Calculated properties

## hexagonal IrZnIn2 [P63/mmc]
r2SCAN results
In 5p orbital occupancy per atom: 2.4
mean energy of the filled indium 5p states measured from the Fermi level: -4.21 eV

## RhZn [Pm-3m]
r2SCAN results
Rh 4d orbital occupancy per atom: 8.7
mean energy of the filled rhodium 4d states measured from the Fermi level: -1.90 eV
Zn 3d orbital occupancy per atom: 10
mean energy of the filled zinc 3d states measured from the Fermi level: -6.68 eV

## monoclinic V4O3F5 [Cm]
r²SCAN+U results
V 3d orbital occupancy per atom: 3.2
vanadium 3d band centre (filled states only, valence band top at zero): -2.48 eV
O 2p orbital occupancy per atom: 5.0
oxygen 2p band centre (filled states only, valence band top at zero): -4.61 eV
F 2p orbital occupancy per atom: 5.6
fluorine 2p band centre (filled states only, valence band top at zero): -7.21 eV

## tetragonal Ba2PdAu3In4 [P-4m2]
r2SCAN results
Ba 5p orbital occupancy per atom: 6.0
mean energy of the filled barium 5p states measured from the Fermi level: -13.79 eV
Pd 4d orbital occupancy per atom: 9.5
mean energy of the filled palladium 4d states measured from the Fermi level: -2.79 eV
Au 5d orbital occupancy per atom: 9.6
mean energy of the filled gold 5d states measured from the Fermi level: -4.75 eV

## rhombohedral BaSr4Al9 [R-3m]
r2SCAN results
Ba 5p orbital occupancy per atom: 6.0
mean energy of the filled barium 5p states measured from the Fermi level: -14.36 eV
Al 3p orbital occupancy per atom: 2.6
mean energy of the filled aluminum 3p states measured from the Fermi level: -2.36 eV

## hexagonal LiNdGe [P-62m]
r2SCAN results
Nd 5d orbital occupancy per atom: 2.1
mean energy of the filled neodymium 5d states measured from the Fermi level: -1.74 eV
Ge 4s orbital occupancy per atom: 1.4
mean energy of the filled germanium 4s states measured from the Fermi level: -7.72 eV
Ge 4p orbital occupancy per atom: 3.4
mean energy of the filled germanium 4p states measured from the Fermi level: -1.45 eV

## orthorhombic Rh3Pt3Sn2 [Pmmm]
r2SCAN results
Rh 4d orbital occupancy per atom: 8.3
mean energy of the filled rhodium 4d states measured from the Fermi level: -2.38 eV
Pt 5d orbital occupancy per atom: 8.9
mean energy of the filled platinum 5d states measured from the Fermi level: -3.50 eV
Sn 5s orbital occupancy per atom: 1.4
mean energy of the filled tin 5s states measured from the Fermi level: -7.81 eV

## wurtzite HgTe [P63mc]
r²SCAN+rVV10 results
Hg 5d orbital occupancy per atom: 10
mean energy of the filled mercury 5d states measured from the Fermi level: -7.10 eV
Te 5s orbital occupancy per atom: 1.9
mean energy of the filled tellurium 5s states measured from the Fermi level: -11.36 eV
Te 5p orbital occupancy per atom: 4.8
mean energy of the filled tellurium 5p states measured from the Fermi level: -2.49 eV

## Ti6Fe5Ir [Cmmm]
r2SCAN results
Ti 3d orbital occupancy per atom: 2.9
mean energy of the filled titanium 3d states measured from the Fermi level: -2.22 eV
Fe 3d orbital occupancy per atom: 6.9
mean energy of the filled iron 3d states measured from the Fermi level: -1.88 eV
Ir 5d orbital occupancy per atom: 8.0
mean energy of the filled iridium 5d states measured from the Fermi level: -3.85 eV

## Tb5Pd2In4 [Pbam]
r2SCAN results
Tb 5d orbital occupancy per atom: 2.1
mean energy of the filled terbium 5d states measured from the Fermi level: -2.17 eV
Pd 4d orbital occupancy per atom: 9.2
mean energy of the filled palladium 4d states measured from the Fermi level: -3.66 eV
In 5s orbital occupancy per atom: 1.1
mean energy of the filled indium 5s states measured from the Fermi level: -5.75 eV

## monoclinic RbLiUBr5 [C2/c]
r²SCAN+U results
Rb 4p orbital occupancy per atom: 6.0
rubidium 4p band centre (filled states only, valence band top at zero): -11.27 eV
U 6d orbital occupancy per atom: 1.7
U 5f orbital occupancy per atom: 3.2
uranium 5f band centre (filled states only, valence band top at zero): -0.14 eV
Br 4p orbital occupancy per atom: 5.5

## triclinic (NH4)4(H6TeO6)2(P4O12)·2H2O [P-1]
r²SCAN+rVV10 results
N 2p orbital occupancy per atom: 4.2
nitrogen 2p band centre (filled states only, valence band top at zero): -5.98 eV
H 1s orbital occupancy per atom: 0.4
hydrogen 1s band centre (filled states only, valence band top at zero): -6.05 eV
P 3p orbital occupancy per atom: 1.2
phosphorus 3p band centre (filled states only, valence band top at zero): -5.25 eV

## trigonal CeMg2P2 [P-3m1]
r2SCAN results
Ce 5d orbital occupancy per atom: 2.3
Ce 4f orbital occupancy per atom: 1.2
mean energy of the filled cerium 4f states measured from the Fermi level: -0.67 eV
P 3p orbital occupancy per atom: 4.5
mean energy of the filled phosphorus 3p states measured from the Fermi level: -3.67 eV

## triclinic C16H28N2O5S [P1]
r²SCAN+rVV10 results
N 2p orbital occupancy per atom: 3.7
nitrogen 2p band centre (filled states only, valence band top at zero): -3.79 eV
S 3p orbital occupancy per atom: 2.7
sulfur 3p band centre (filled states only, valence band top at zero): -4.46 eV

## tetragonal NpCl4 [I41/amd]
r²SCAN+U results
Np 6d orbital occupancy per atom: 2.1
Np 5f orbital occupancy per atom: 3.7
neptunium 5f band centre (filled states only, valence band top at zero): -1.19 eV
Cl 3p orbital occupancy per atom: 5.3
chlorine 3p band centre (filled states only, valence band top at zero): -1.80 eV

## monoclinic Y4CoRu [C2/c]
r2SCAN results
Y 4d orbital occupancy per atom: 2.0
mean energy of the filled yttrium 4d states measured from the Fermi level: -1.69 eV
Co 3d orbital occupancy per atom: 7.9
mean energy of the filled cobalt 3d states measured from the Fermi level: -1.66 eV
Ru 4d orbital occupancy per atom: 7.6
mean energy of the filled ruthenium 4d states measured from the Fermi level: -1.91 eV

## tetragonal La2YRh4Sb3 [P-4m2]
r2SCAN results
La 5d orbital occupancy per atom: 2.1
mean energy of the filled lanthanum 5d states measured from the Fermi level: -2.37 eV
La 4f orbital occupancy per atom: 0.2
mean energy of the filled lanthanum 4f states measured from the Fermi level: -1.81 eV
Y 4d orbital occupancy per atom: 2.1
mean energy of the filled yttrium 4d states measured from the Fermi level: -2.62 eV

## NaRa4Sb3O12 [Im-3m]
r2SCAN results
Sb 5s orbital occupancy per atom: 0.7
antimony 5s band centre (filled states only, valence band top at zero): -7.57 eV
Sb 5p orbital occupancy per atom: 1.1
antimony 5p band centre (filled states only, valence band top at zero): -4.22 eV
O 2p orbital occupancy per atom: 5.2
oxygen 2p band centre (filled states only, valence band top at zero): -1.62 eV

## rhombohedral Cr2GeN [R-3m]
r2SCAN results
N 2p orbital occupancy per atom: 4.2
mean energy of the filled nitrogen 2p states measured from the Fermi level: -5.67 eV

## monoclinic Ca2SnO2S2 [C2/m]
r2SCAN results
S 3p orbital occupancy per atom: 5.0
sulfur 3p band centre (filled states only, valence band top at zero): -1.49 eV

## orthorhombic Ba2MgSnS5 [Cmc21]
r²SCAN+rVV10 results
Ba 5p orbital occupancy per atom: 6.0
barium 5p band centre (filled states only, valence band top at zero): -11.74 eV
Sn 5s orbital occupancy per atom: 1.2
tin 5s band centre (filled states only, valence band top at zero): -8.65 eV
Sn 5p orbital occupancy per atom: 2.0
S 3p orbital occupancy per atom: 5.1

## CoRu3 [Pmmn]
r2SCAN results
Co 3d orbital occupancy per atom: 7.7
mean energy of the filled cobalt 3d states measured from the Fermi level: -2.51 eV
Ru 4d orbital occupancy per atom: 7.2
mean energy of the filled ruthenium 4d states measured from the Fermi level: -3.36 eV

## orthorhombic BaMg5In7 [Imm2]
r2SCAN results
Ba 5p orbital occupancy per atom: 6.0
mean energy of the filled barium 5p states measured from the Fermi level: -13.99 eV
In 5s orbital occupancy per atom: 1.4
mean energy of the filled indium 5s states measured from the Fermi level: -5.23 eV
In 5p orbital occupancy per atom: 2.5
mean energy of the filled indium 5p states measured from the Fermi level: -2.79 eV

## monoclinic Au5Zn2Ga2 [C2/m]
r2SCAN results
Ga 4p orbital occupancy per atom: 2.3
mean energy of the filled gallium 4p states measured from the Fermi level: -4.02 eV

## trigonal ZnRe2O8 [P-3m1]
r²SCAN+rVV10 results
Zn 3d orbital occupancy per atom: 9.9
zinc 3d band centre (filled states only, valence band top at zero): -3.32 eV
Re 5d orbital occupancy per atom: 3.9
rhenium 5d band centre (filled states only, valence band top at zero): -4.23 eV
O 2p orbital occupancy per atom: 4.8
oxygen 2p band centre (filled states only, valence band top at zero): -2.08 eV

## Nb3V8Ru [R3m]
r2SCAN results
Nb 4d orbital occupancy per atom: 4.2
mean energy of the filled niobium 4d states measured from the Fermi level: -1.84 eV
V 3d orbital occupancy per atom: 4.0
mean energy of the filled vanadium 3d states measured from the Fermi level: -1.53 eV
Ru 4d orbital occupancy per atom: 7.2
mean energy of the filled ruthenium 4d states measured from the Fermi level: -2.59 eV

## triclinic Li3Al3(PO4)3(OH)2F [P1]
r2SCAN results
Al 3p orbital occupancy per atom: 0.7
aluminum 3p band centre (filled states only, valence band top at zero): -5.17 eV
H 1s orbital occupancy per atom: 0.3
hydrogen 1s band centre (filled states only, valence band top at zero): -5.76 eV
P 3p orbital occupancy per atom: 1.1
phosphorus 3p band centre (filled states only, valence band top at zero): -5.25 eV

## tetragonal ZrPd5In4 [P4/mmm]
r2SCAN results
In 5p orbital occupancy per atom: 2.1
mean energy of the filled indium 5p states measured from the Fermi level: -3.73 eV

## ZnMnIn2F6 [Fm-3m]
r²SCAN+U results
In 5p orbital occupancy per atom: 0.5
indium 5p band centre (filled states only, valence band top at zero): -4.27 eV
F 2p orbital occupancy per atom: 5.7
fluorine 2p band centre (filled states only, valence band top at zero): -4.24 eV

## monoclinic Sc7Cl10 [C2/m]
r2SCAN results
Sc 3d orbital occupancy per atom: 1.7
scandium 3d band centre (filled states only, valence band top at zero): -2.11 eV
Cl 3p orbital occupancy per atom: 5.4
chlorine 3p band centre (filled states only, valence band top at zero): -5.71 eV

## triclinic C14H16CuN4O5 [P-1]
r²SCAN+rVV10 results
C 2p orbital occupancy per atom: 2.5
carbon 2p band centre (filled states only, valence band top at zero): -5.71 eV
O 2p orbital occupancy per atom: 4.6
oxygen 2p band centre (filled states only, valence band top at zero): -4.49 eV

## tetragonal La2CuAg3Sn4 [P-4m2]
r2SCAN results
Ag 4d orbital occupancy per atom: 9.7
mean energy of the filled silver 4d states measured from the Fermi level: -5.45 eV
Sn 5s orbital occupancy per atom: 1.5
mean energy of the filled tin 5s states measured from the Fermi level: -7.52 eV
Sn 5p orbital occupancy per atom: 3.0
mean energy of the filled tin 5p states measured from the Fermi level: -2.76 eV